Computed values

GGA-PBEsol run on Pb2MgSn3S6 (space group C2/m) finished: unit-cell volume = 568.9 Å³, number of atoms in the cell = 24, volume per atom = 23.70 Å³
r²SCAN run on orthorhombic SrCoAl4 (space group Cmcm, orthorhombic) finished: unit-cell volume (Z = 4) = 447.6 Å³
r2SCAN+D3(BJ) run on orthorhombic ZrSc2Pt3Zn3 (space group Amm2, orthorhombic) finished: unit cell volume (18 atoms) = 305.6 Å³
r²SCAN run on cubic Ba2Si3O6(TeO3)2 (space group P213, cubic) finished: unit cell volume (76 atoms) = 1104 Å³
r²SCAN run on CdGaBiSe (space group R3m) finished: cell volume V (hexagonal axes, Z = 3) = 365.1 Å³
DFT-LDA run on monoclinic Cs2HfCl4Br2 (space group C2/m, monoclinic) finished: volume of the conventional unit cell (18 atoms) = 512.2 Å³
SevenNet-l3i5 (machine-learned potential) run on tetragonal HfZrNb2O8 (space group P422, tetragonal) finished: volume of the unit cell = 136.0 Å³, number of formula units Z = 1
r²SCAN run on tetragonal Li10Co2O7 (space group I-4m2, tetragonal) finished: unit cell volume = 331.0 Å³, number of formula units Z = 2, volume per atom = 8.710 Å³
GGA-PBE run on tetragonal TiSn3O8 (space group I-42m, tetragonal) finished: cell volume V (Z = 2) = 281.3 Å³, volume per atom = 11.72 Å³
PET-MAD-S 1.6+D3(BJ) (machine-learned potential) run on β-GaS (space group P63/mmc, hexagonal) finished: conventional cell volume (8 atoms) = 171.2 Å³, volume per atom = 21.40 Å³
r²SCAN run on RuRhB2 (space group P-6m2) finished: unit cell volume (4 atoms) = 40.56 Å³, volume per atom = 10.14 Å³
GGA-PBE run on tetragonal CrTlIn2 (space group P42/mnm, tetragonal) finished: unit-cell volume = 378.9 Å³, number of formula units Z = 4
r²SCAN run on monoclinic Sc8FeCu2 (space group C2/m, monoclinic) finished: unit cell volume (22 atoms) = 436.5 Å³
HSEsol run on orthorhombic MgCdSe2 (space group Pna21, orthorhombic) finished: cell volume V (16 atoms) = 430.2 Å³
SCAN run on monoclinic Zn8S6SeTe (space group Cm, monoclinic) finished: volume of the conventional unit cell = 663.3 Å³, number of atoms in the cell = 32, volume per atom = 20.73 Å³
GGA-PBE run on InGaCdO4 (space group R3m) finished: volume of the unit cell (hexagonal axes, 21 atoms) = 279.7 Å³, volume per atom = 13.32 Å³
GGA-PBE run on rhombohedral CuSbOS (space group R3m, rhombohedral) finished: unit cell volume (hexagonal axes) = 212.7 Å³, number of atoms in the cell = 12
GGA-PBEsol run on Ag4InSnSb2 (space group Pmm2) finished: cell volume = 174.2 Å³, number of formula units Z = 1, volume per atom = 21.78 Å³
r2SCAN+rVV10 run on triclinic KSn2F5 (space group P-1, triclinic) finished: volume of the unit cell = 289.0 Å³, number of atoms in the cell = 16
r²SCAN run on orthorhombic Sr3O2(PO4) (space group Cmc21, orthorhombic) finished: cell volume V = 642.4 Å³, number of formula units Z = 4, volume per atom = 16.06 Å³
GGA-PBEsol run on rhombohedral CaMgTe2 (space group R-3m, rhombohedral) finished: unit-cell volume (hexagonal axes, Z = 3) = 340.8 Å³
r2SCAN+rVV10 run on AgNbBr6 (space group R-3) finished: unit cell volume (hexagonal axes) = 672.7 Å³, number of formula units Z = 3
r²SCAN run on tetragonal ScMgZrCu (space group P4mm, tetragonal) finished: unit-cell volume (4 atoms) = 78.92 Å³
GGA-PBEsol run on monoclinic RuNiSi2 (space group P21, monoclinic) finished: volume of the unit cell (Z = 2) = 95.68 Å³